AlInP2 (100) (P-4m2) [zincblende (110)] with a TiS2 (0001) (P-3m1) overlayer was studied in r2SCAN+rVV10 with HSE06 band edges, where its VBO (TiS2 − AlInP2) equals 1.05 eV and its CBO (TiS2 − AlInP2) equals -0.52 eV. Within r2SCAN+rVV10 with HSE06 band edges, R-3c Ga2O3(01-12) on Pnma YScO3(110) is found to have a VBO (Ga2O3 − YScO3) of -0.942 eV and a CBO (Ga2O3 − YScO3) of -2.61 eV. Within r2SCAN+rVV10 with HSE06 band edges, In2Ge2O7 (110) (C2/m) with a LaNbO4 (22-1) (C2/c) overlayer is found to have a VBO (LaNbO4 − In2Ge2O7) of 0.797 eV and a CBO (LaNbO4 − In2Ge2O7) of 2.18 eV. AlSb (110) (F-43m) with a SrCaGe (100) (Pnma) overlayer was studied in r2SCAN+rVV10 with HSE06 band edges, where its VBO (SrCaGe − AlSb) equals 0.32 eV and its CBO (SrCaGe − AlSb) equals -0.38 eV. Within r2SCAN+rVV10 with HSE06 band edges, InF3 (01-12) (R-3c) with a MoSe2 (0001) (P63/mmc) overlayer is found to have a VBO (MoSe2 − InF3) of 4.94 eV and a CBO (MoSe2 − InF3) of -0.0945 eV. InGaP2 (112) (P-4m2) [zincblende (110)] with a Si (110) (Fd-3m) overlayer, coincidence cell 2 was studied in r2SCAN+rVV10 (remark: not checked against measurements), where its VBO (Si − InGaP2) equals 0.03 eV and its CBO (Si − InGaP2) equals -0.60 eV. Within r2SCAN+rVV10 with HSE06 band edges, BAs (110) (F-43m) with a BaTiO3 (110) (P4mm) overlayer is found to have a VBO (BaTiO3 − BAs) of -3.46 eV and a CBO (BaTiO3 − BAs) of -1.93 eV. Within r2SCAN+rVV10 with HSE06 band edges, RuAl2 (101) (Fddd) with a TlF (100) (Pbcm) overlayer is found to have a VBO (TlF − RuAl2) of -2.78 eV and a CBO (TlF − RuAl2) of 0.12 eV. R-3m RbLaSe2(0001) on R-3m LaCuO2(01-12) was studied in r2SCAN+rVV10 with HSE06 band edges, where its VBO (RbLaSe2 − LaCuO2) equals 1.91 eV and its CBO (RbLaSe2 − LaCuO2) equals 0.97 eV. Within r2SCAN+rVV10 with HSE06 band edges, CdP2 (100) (Pna21) with an In2S3 (001) (I41/amd) overlayer is found to have a VBO (In2S3 − CdP2) of -1.35 eV and a CBO (In2S3 − CdP2) of -1.54 eV. Within r2SCAN+rVV10 with HSE06 band edges, Fm-3m ZrO2(111) on R-3m KYS2(0001) is found to have a VBO (ZrO2 − KYS2) of -4.36 eV and a CBO (ZrO2 − KYS2) of -2.62 eV. P3121 BaZnO2(10-10) on P212121 KAs(010) was studied in r2SCAN+rVV10 with HSE06 band edges, where its VBO (BaZnO2 − KAs) equals -3.18 eV and its CBO (BaZnO2 − KAs) equals -0.541 eV.